Formula, Symmetry, Method, Remark, Magnetic moment [μB/formula unit]
SiRu2O6, P-31m, SCAN, "doubtful: the run may have ended in a false, metastable or unconverged electronic or spin state", 0.00
CsNi2B2, "Pmm2, no. 25", r²SCAN, -, 0.00
LaFe4Si2, "R-3m, no. 166", r²SCAN, -, 9.12
CsLi17Nb18O36, "Pm, no. 6", r²SCAN, -, 0.00
PtTh2F2, "P-3m1, no. 164", r2SCAN+rVV10, -, 0.00
LiBaGe2, Pnma, r²SCAN, -, 0.00
SrZn12, Fm-3c, r²SCAN, -, 0.00
KCaLaWO6, "F-43m, no. 216", r²SCAN, -, 0.00